[r²SCAN] ScCu3Al2 (P63/mmc): ratio of the second-greatest to the greatest of the three principal plasma energies = 1, share of sunlight that a flat surface absorbs = 37 %, transmittance of daylight through a film 10 nm thick = 23 %, plasmonic quality −ε1/ε2 at 633 nm = 0.20, reflectance at 633 nm = 58 %, contrast of the reflectance between polarisations at 633 nm = 11 points